Computed values

* AlSr3Sb3 (Cmce): HSE06 with independent particles ε∞ (HSE06-IPA) 8.89, linear absorption coefficient at a wavelength of 193 nm from HSE06 hybrid-functional bands 134.81 per μm